Simulation summary

Q: What does PBEsol give for Cd2LiP2 (I4/mmm)?
A: The ΔEf is 0.0 eV atom⁻¹.

Task: estimate the vdW-DF-C09 result for the Ca_Sr defect in strontium digallide (P6/mmm) (1 in 8) (remark: doubtful: it includes the strain energy of another functional's geometry).
Answer: energy of substitution 0.2 eV

Q: What does r2SCAN+rVV10 give for manganese phosphorus trisulfide (C2/m)?
A: The theoretical density is 2.96 g cm⁻³, the ΔE vs. competing phases is -89 meV/atom and the E_coh per atom is 3.92 eV atom⁻¹.

Q: What does r2SCAN give for Ti2Ge3O10 (P-42_1m)?
A: The average volume per atom is 10 Å3/atom.

Task: estimate the GLLB-SC result for antifluorite lithium sulfide (Fm-3m).
Answer: theoretical minimum direct band gap 7.053 eV

Q: What does rev-vdW-DF2 give for MoNbIn4S4 (Pm)?
A: The theoretical density is 5.89 g cm⁻³ and the N(EF) is 0.31 per eV per atom.

Task: estimate the r2SCAN result for CuAg3F6 (Fm-3m).
Answer: ΔEf -1.4 eV atom⁻¹

Q: What does phonons alone in r2SCAN, at 300 K give for Ti2CN (R-3m)?
A: The electron λ_mfp (300 K, r2SCAN) is 7.0 nm.

Task: estimate the HSEsol result for ZnCuBS3 (Cc).
Answer: theoretical minimum direct energy gap 2.79 eV, theoretical density 4.21 g cm⁻³ and ΔE vs. competing phases 39 meV/atom

Q: What does r2SCAN give for PdLi2H2 (I4/mmm)?
A: The average volume per atom is 10 Å3/atom.

Q: What does rev-vdW-DF2 give for a freestanding sheet of CrVO2Cl2 (Pmm2) (1 layer)?
A: The energy of cleavage is 0.2 J m-2.

Q: What does r2SCAN+U give for NiFr2Cl4 (Cmcm)?
A: The theoretical density is 4.62 g cm⁻³.

Q: What does r2SCAN give for CdY2O2Cl4 (P2_1/m)?
A: The theoretical density is 3.85 g cm⁻³, the ΔE vs. competing phases is 32 meV/atom and the E_coh per atom is 4.96 eV atom⁻¹.

Q: What does r2SCAN+rVV10 give for AlRbSiTe4 (C2/c)?
A: The theoretical density is 3.82 g cm⁻³, the ΔE vs. competing phases is 70 meV/atom and the E_coh per atom is 3.31 eV atom⁻¹.

Q: What does PBE give for ordered Zn0.5Hg0.5S (P-4m2)?
A: The average volume per atom is 23 Å3/atom.

Q: What does PBE give for Ba2CsAsBr2 (P-6m2) (+0.75% biaxial strain in the (0001) plane)?
A: The theoretical band-gap energy is 1.1 eV.

Task: estimate the r2SCAN result for AlTlKF5 (P-6m2).
Answer: theoretical minimum direct energy gap 4.99 eV

Task: estimate the r2SCAN result for Ru2AlSi (Fm-3m).
Answer: theoretical density 8.45 g cm⁻³, ΔE vs. competing phases 9 meV/atom, E_coh per atom 5.97 eV atom⁻¹ and N(EF) 0.40 per eV per atom

Task: estimate the r2SCAN with independent particles and HSE06's gap, where absorption reaches 1 per μm result for delafossite copper tantalum nitride (remark: by direct transitions alone, 0.22 eV above the indirect gap).
Answer: threshold energy hν for an absorption coefficient of 1 per micron 1.75 eV

Q: What does r2SCAN give for wurtzite Si0.5Ge0.5 (-2.4% biaxial strain in the (0001) plane)?
A: The out-of-plane strain normal to (0001) is 0.690 %.

Task: estimate the r2SCAN+rVV10 result for SnSiS3 (Pna21).
Answer: theoretical density 3.27 g cm⁻³ and E_coh per atom 4.12 eV atom⁻¹

Q: What does r2SCAN+rVV10 give for ordered Cs3Br0.5Cl0.5 (Fm-3m)?
A: The average volume per atom is 87 Å3/atom.

Task: estimate the PBEsol result for fluorite-type CoSi2 (Fm-3m) (+2% uniaxial strain along [110], other dimensions held).
Answer: frequency of the lowest Γ-point optical mode (negative values denote imaginary frequencies) 317.5 1/cm, electron-phonon coupling constant λ 0.396 and electron mean free path at 300 K 10.06 nm

Task: estimate the r2SCAN result for Bi2Pb13Pd2 (I4/m).
Answer: magnetic moment 0.0 Bohr magnetons per atom